Simulation summary

Formula, Space group, Case, Method, Remark, Specific surface energy [J m-2], experiment
(10-1)-oriented MoTmO4 surface, P-1, -, DFT-r2SCAN, perhaps lowered by a distortion, 1.58, -
(100)-oriented BiSn2Pt3Hf2Lu surface, C2221, -, DFT-r2SCAN, may be polar, 1.68, -
(10-10)-oriented V2MnBaNa2O8 surface, P-3, -, r2SCAN+U, -, 0.78, -
(20-21)-oriented CuScSi surface, P-62m, -, DFT-r2SCAN, -, 1.67, -
NbRh2Al3, P4/mmm, "(110) surface, 4.2 Å film", r2SCAN+SOC, -, 1.94, -
(110)-oriented PtRh4Mg5 surface, P4/mmm, film 6.6 angstroms in thickness, DFT-HSE06, doubtful: it includes the strain energy of another functional's geometry, 1.68, -
Nd2Co13Ru4, R3m, (0001) surface, DFT-r2SCAN, -, 2.06, -
(010)-oriented Ta8ZrBa7O16N8 surface, Pm, -, DFT-r2SCAN, -, 1.17, -
CaIrO3-type Al2O3, Cmcm, (023) surface, DFT-r2SCAN, perhaps lowered by a distortion, 0.80, Al2O3 (phase not stated): mean surface energy 0.905 J/m² (face)
lanthanum niobate (LaNbO4), Cmc21, "(110) slab, film 7.6 angstroms in thickness", MACE-MPA-0 (machine-learned potential), -, 0.82, -
(11-2)-oriented SrSiAs2O8 surface, C2/m, "top layer O, then O", DFT-r2SCAN, -, 0.60, -
(100)-oriented Zn8Tm2Ba2O13 surface, Cm, -, DFT-r2SCAN, may be polar, 1.06, -
(010)-oriented Au2Rb4O surface, C2/m, film 8.7 angstroms in thickness, r2SCAN+D3(BJ), -, 0.33, -
(0001)-oriented GdHBr surface, R-3m, -, r2SCAN+rVV10, -, 0.12, -
CdSnS2, P63mc, "(11-20) surface, 9.9 Å film", HISS, doubtful: it includes the strain energy of another functional's geometry, 0.14, -
(10-10)-oriented MoVSi surface, P-62m, film 17.2 angstroms in thickness, DFT (LDA), doubtful: it includes the strain energy of another functional's geometry, 2.97, -
Ag6SbF12, R-3, "(11-20) surface, ending in AgF over AgF and 2 F", DFT-r2SCAN, -, 0.28, -
(100)-oriented Ni3Sc surface, Cmcm, -, DFT-r2SCAN, -, 2.06, -
YAG (yttrium aluminum garnet), -, (110) slab, DFT-r2SCAN, -, 2.31, -
(001)-oriented C49 zirconium disilicide surface, -, "top layer a half-occupied layer of ZrSi2, then ZrSi2", DFT-r2SCAN, -, 1.58, -
(111)-oriented Ni6Sc2B surface, Fm-3m, -, DFT-r2SCAN, -, 1.75, -
(0001)-oriented Ba2TlF5 surface, R3m, -, r2SCAN+rVV10, -, 0.10, -
(101)-oriented Fe2TmSi2 surface, I4/mmm, "top layer a half-occupied layer of Tm, then Fe", DFT-r2SCAN, -, 2.06, -
(110)-oriented Cd2TeSe surface, P-4m2, -, r2SCAN+rVV10, -, 0.47, -